Simulation summary

Y4AgBiS8 (R3m), at 300 K
functional: r2SCAN+rVV10
median phonon mean free path for heat conduction: 55 nm
median velocity of the phonons responsible for heat conduction: 1.8 km s⁻¹
median lifetime of heat-carrying phonons: 20 ps

Ba2CaAuO6 (Fm-3m)
functional: r2SCAN
N(E_F): 0.84 per eV per atom